Simulation summary

Crystal  Space group  Case  Theory  Result
Ba2AuIn3  Cm  +1.5% biaxial strain in the (001) plane  HSE06  near-Fermi-level density of states (DOS, window half-width ≈ 0.2 eV) 0.553 states/eV per atom; E_strained − E_unstrained 3.065 meV atom⁻¹; mean biaxial stress (tension positive) 1.037 GPa
Ti2V2Ru  R-3m  -  LDA  near-Fermi-level density of states (DOS, window half-width ≈ 0.2 eV) 1.224 states/eV per atom
Ti2NiAu  P4mm  (110) surface, 8.9 Å film  BEEF-vdW  near-Fermi-level density of states (DOS, window half-width ≈ 0.2 eV) 0.812 states/eV per atom
NbRu2Zr  P4/mmm  -  WC  near-Fermi-level density of states (DOS, window half-width ≈ 0.2 eV) 0.950 states/eV per atom; Fermi velocity averaged over the Fermi surface 3.214 10⁵ m/s
Ni2PtY3  P4/mmm  -  PBEsol+SOC  near-Fermi-level density of states (DOS, window half-width ≈ 0.2 eV) 0.656 states/eV per atom
BaGe2PdSi  I4mm  (001)-plane biaxial strain: +2.25%  WC  near-Fermi-level density of states (DOS, window half-width ≈ 0.2 eV) 0.383 states/eV per atom
CSeTa2Te  P3m1  -  BEEF-vdW  near-Fermi-level density of states (DOS, window half-width ≈ 0.2 eV) 0.206 states/eV per atom; Hill shear modulus 36.51 GPa; VRH-averaged elastic modulus E 86.52 GPa; C11 213.6 GPa; C12 35.18 GPa; C13 7.30 GPa
PSSb2Sc4  P4/mmm  -  r2SCAN+SOC  near-Fermi-level density of states (DOS, window half-width ≈ 0.2 eV) 0.271 states/eV per atom
BiInN2Sc4  P-6m2  -  TM  near-Fermi-level density of states (DOS, window half-width ≈ 0.2 eV) 0.495 states/eV per atom
TeZr3  Pm-3n  with the lattice vectors of Ti3Te  HSE06  near-Fermi-level density of states (DOS, window half-width ≈ 0.2 eV) 0.831 states/eV per atom
CSnY2  R-3m  -  PBEsol  near-Fermi-level density of states (DOS, window half-width ≈ 0.2 eV) 0.369 states/eV per atom; Fermi velocity averaged over the Fermi surface 5.193 10⁵ m/s; Hill shear modulus 51.19 GPa; VRH-averaged elastic modulus E 127.4 GPa; C11 160.9 GPa; C12 47.98 GPa
Al3Dy  -  (111)-oriented slab, thickness t ≈ 7 Å  LDA  near-Fermi-level density of states (DOS, window half-width ≈ 0.2 eV) 3.497 states/eV per atom; largest atomic spin magnetic moment 4.761 Bohr magnetons
Cu2S4V  P-42m  (001)-plane biaxial strain: +0.8%  r2SCAN+D3(BJ)  near-Fermi-level density of states (DOS, window half-width ≈ 0.2 eV) 0.772 states/eV per atom; E_strained − E_unstrained 1.003 meV atom⁻¹; mean biaxial stress (tension positive) 0.843 GPa
HfMnC  P-62m  -2.4% biaxial strain in the (0001) plane  HSE06  near-Fermi-level density of states (DOS, window half-width ≈ 0.2 eV) 0.185 states/eV per atom
WC-type molybdenum mononitride  -  -  SCAN+rVV10  near-Fermi-level density of states (DOS, window half-width ≈ 0.2 eV) 0.522 states/eV per atom; Fermi velocity averaged over the Fermi surface 6.612 10⁵ m/s
BiInSn  P3m1  -  HSE12s  near-Fermi-level density of states (DOS, window half-width ≈ 0.2 eV) 0.471 states/eV per atom; Fermi velocity averaged over the Fermi surface 12.18 10⁵ m/s
AgInLi2  F-43m  -  r2SCAN+rVV10  near-Fermi-level density of states (DOS, window half-width ≈ 0.2 eV) 0.305 states/eV per atom; Fermi velocity averaged over the Fermi surface 10.91 10⁵ m/s
AgSiY  P-6m2  -  OFR2  near-Fermi-level density of states (DOS, window half-width ≈ 0.2 eV) 0.477 states/eV per atom; Fermi velocity averaged over the Fermi surface 5.748 10⁵ m/s
elemental selenium  Pm-3m  -  r2SCAN  near-Fermi-level density of states (DOS, window half-width ≈ 0.2 eV) 0.488 states/eV per atom; Fermi velocity averaged over the Fermi surface 15.99 10⁵ m/s
OSc2  P-3m1  -  r2SCAN  near-Fermi-level density of states (DOS, window half-width ≈ 0.2 eV) 0.874 states/eV per atom; Fermi velocity averaged over the Fermi surface 2.744 10⁵ m/s; intraband plasma frequency ωp (isotropic average) 3.464 eV; ab-plane unscreened plasma frequency 3.502 eV; Drude ħω_p (c-axis component) 3.386 eV; directionally averaged resistivity–mean free path product 11.85 10⁻¹⁶ Ω m²